First-principles data

SrPbS2 (P4/mmm); r2SCAN+rVV10; E_f -1.59 eV per atom
Mn(PF6)I (Imma); DFT-HSE06; calculated minimum direct energy gap 4.88 eV; mass density 3.07 g cm⁻³
Rb2NiF4 (I4/mmm); DFT-r2SCAN; net magnetization 0.00 μB/atom
GaSb-I, +2.4% biaxial strain parallel to (001); PET-OMAD-S (machine-learned potential); V/N 29.2 Å³ per atom